1. BaSrTiS4 [P21/m], electrons: r²SCAN with spin–orbit coupling peak thermoelectric power factor per relaxation time at 300 K 8.1 ×10¹⁰ W/(m K² s), peak thermoelectric power factor per relaxation time at 600 K 13 ×10¹⁰ W/(m K² s), peak thermoelectric power factor per relaxation time at 900 K 16 ×10¹⁰ W/(m K² s)
2. MgHg4Te5 [No. 119], electrons in the conduction band: HSE06 with spin–orbit coupling peak thermoelectric power factor per relaxation time at 300 K 0.62 ×10¹⁰ W/(m K² s), peak thermoelectric power factor per relaxation time at 600 K 1.8 ×10¹⁰ W/(m K² s), peak thermoelectric power factor per relaxation time at 900 K 3.6 ×10¹⁰ W/(m K² s)
3. Ba2NbN3 [No. 15], electrons in the conduction band: HSE06 with spin–orbit coupling peak thermoelectric power factor per relaxation time at 300 K 5.8 ×10¹⁰ W/(m K² s), peak thermoelectric power factor per relaxation time at 600 K 12 ×10¹⁰ W/(m K² s), peak thermoelectric power factor per relaxation time at 900 K 22 ×10¹⁰ W/(m K² s)
4. Rb2Hg2PdBr8 [No. 12], electrons in the conduction band: r²SCAN with spin–orbit coupling peak thermoelectric power factor per relaxation time at 300 K 14 ×10¹⁰ W/(m K² s), peak thermoelectric power factor per relaxation time at 600 K 19 ×10¹⁰ W/(m K² s), peak thermoelectric power factor per relaxation time at 900 K 21 ×10¹⁰ W/(m K² s)
5. YAg(CO3)2 [No. 15], electrons in the conduction band: HSE06 with spin–orbit coupling peak thermoelectric power factor per relaxation time at 300 K 3.8 ×10¹⁰ W/(m K² s), peak thermoelectric power factor per relaxation time at 600 K 10 ×10¹⁰ W/(m K² s), peak thermoelectric power factor per relaxation time at 900 K 18 ×10¹⁰ W/(m K² s)
6. wurtzite-derived CdGeN2, free holes: r²SCAN with spin–orbit coupling peak thermoelectric power factor per relaxation time at 300 K 36 ×10¹⁰ W/(m K² s), peak thermoelectric power factor per relaxation time at 600 K 54 ×10¹⁰ W/(m K² s), peak thermoelectric power factor per relaxation time at 900 K 56 ×10¹⁰ W/(m K² s)
7. Sr3W2O9 [No. 167], electrons in the conduction band: HSE06 with spin–orbit coupling (remark: The electrons are so heavy that they may hop rather than move in bands, which the calculation assumes) peak thermoelectric power factor per relaxation time at 300 K 12 ×10¹⁰ W/(m K² s), peak thermoelectric power factor per relaxation time at 600 K 12 ×10¹⁰ W/(m K² s), peak thermoelectric power factor per relaxation time at 900 K 13 ×10¹⁰ W/(m K² s)
8. LiHoS2 [R-3m], holes: HSE06 peak thermoelectric power factor per relaxation time at 300 K 10 ×10¹⁰ W/(m K² s), peak thermoelectric power factor per relaxation time at 600 K 33 ×10¹⁰ W/(m K² s), peak thermoelectric power factor per relaxation time at 900 K 60 ×10¹⁰ W/(m K² s)
9. AgHg2GaS4 [I-42m], holes: HSE06 with spin–orbit coupling maximum S²σ/τ at 300 K for abs(S) ≥ 100 μV/K 15 ×10¹⁰ W/(m K² s)
10. KOH [No. 14], free holes: HSE06 with spin–orbit coupling peak thermoelectric power factor per relaxation time at 300 K 11 ×10¹⁰ W/(m K² s), peak thermoelectric power factor per relaxation time at 600 K 17 ×10¹⁰ W/(m K² s), peak thermoelectric power factor per relaxation time at 900 K 20 ×10¹⁰ W/(m K² s)
11. InS [No. 187], electrons in the conduction band: HSE06 with spin–orbit coupling peak thermoelectric power factor per relaxation time at 300 K 1.7 ×10¹⁰ W/(m K² s)
12. TlHgCl3 [No. 62], free holes: r²SCAN with spin–orbit coupling peak thermoelectric power factor per relaxation time at 300 K 8.6 ×10¹⁰ W/(m K² s), peak thermoelectric power factor per relaxation time at 600 K 17 ×10¹⁰ W/(m K² s), peak thermoelectric power factor per relaxation time at 900 K 20 ×10¹⁰ W/(m K² s)
13. Ag2BeSiS4 [No. 82], electrons in the conduction band: r²SCAN with spin–orbit coupling maximum S²σ/τ at 300 K for abs(S) ≥ 100 μV/K 2.1 ×10¹⁰ W/(m K² s), maximum S²σ/τ at 600 K for abs(S) ≥ 100 μV/K 11 ×10¹⁰ W/(m K² s)
14. Ag2SiTe2Se [Cmc21], holes: HSE06 with spin–orbit coupling maximum S²σ/τ at 600 K for abs(S) ≥ 100 μV/K 16 ×10¹⁰ W/(m K² s)
15. GeAsS [Pnna], holes: r²SCAN with spin–orbit coupling peak thermoelectric power factor per relaxation time at 300 K 19 ×10¹⁰ W/(m K² s), peak thermoelectric power factor per relaxation time at 600 K 26 ×10¹⁰ W/(m K² s), peak thermoelectric power factor per relaxation time at 900 K 29 ×10¹⁰ W/(m K² s)
16. InAsS [No. 11], free holes: HSE06 with spin–orbit coupling peak thermoelectric power factor per relaxation time at 900 K 14 ×10¹⁰ W/(m K² s)
17. Ba3Al2P4 [No. 62], electrons in the conduction band: r²SCAN with spin–orbit coupling peak thermoelectric power factor per relaxation time at 300 K 10 ×10¹⁰ W/(m K² s), peak thermoelectric power factor per relaxation time at 600 K 20 ×10¹⁰ W/(m K² s), peak thermoelectric power factor per relaxation time at 900 K 24 ×10¹⁰ W/(m K² s)
18. CuAu-ordered CuAlS2, free holes: r²SCAN with spin–orbit coupling peak thermoelectric power factor per relaxation time at 300 K 11 ×10¹⁰ W/(m K² s), peak thermoelectric power factor per relaxation time at 600 K 39 ×10¹⁰ W/(m K² s), peak thermoelectric power factor per relaxation time at 900 K 60 ×10¹⁰ W/(m K² s)
19. ilmenite-type MgSnO3 [No. 148], electrons in the conduction band: r²SCAN with spin–orbit coupling peak thermoelectric power factor per relaxation time at 300 K 2.3 ×10¹⁰ W/(m K² s), peak thermoelectric power factor per relaxation time at 600 K 6.4 ×10¹⁰ W/(m K² s), peak thermoelectric power factor per relaxation time at 900 K 12 ×10¹⁰ W/(m K² s)
20. BaLaGaS4 [No. 11], electrons in the conduction band: r²SCAN with spin–orbit coupling peak thermoelectric power factor per relaxation time at 300 K 3.5 ×10¹⁰ W/(m K² s), peak thermoelectric power factor per relaxation time at 600 K 9.5 ×10¹⁰ W/(m K² s), peak thermoelectric power factor per relaxation time at 900 K 16 ×10¹⁰ W/(m K² s)
21. zircon-type TmPO4, electrons in the conduction band: r²SCAN with spin–orbit coupling peak thermoelectric power factor per relaxation time at 300 K 21 ×10¹⁰ W/(m K² s), peak thermoelectric power factor per relaxation time at 600 K 50 ×10¹⁰ W/(m K² s), peak thermoelectric power factor per relaxation time at 900 K 71 ×10¹⁰ W/(m K² s)
22. SnP2Se3S3 [No. 146], electrons in the conduction band: HSE06 with spin–orbit coupling maximum S²σ/τ at 300 K for abs(S) ≥ 100 μV/K 2.6 ×10¹⁰ W/(m K² s)
23. Ru2SbAs3 [No. 6], free holes: HSE06 with spin–orbit coupling peak thermoelectric power factor per relaxation time at 300 K 18 ×10¹⁰ W/(m K² s), peak thermoelectric power factor per relaxation time at 600 K 55 ×10¹⁰ W/(m K² s), peak thermoelectric power factor per relaxation time at 900 K 94 ×10¹⁰ W/(m K² s)
24. SrMgBiF [P4/nmm], electrons: HSE06 with spin–orbit coupling maximum S²σ/τ at 300 K for abs(S) ≥ 100 μV/K 2.9 ×10¹⁰ W/(m K² s), maximum S²σ/τ at 600 K for abs(S) ≥ 100 μV/K 19 ×10¹⁰ W/(m K² s)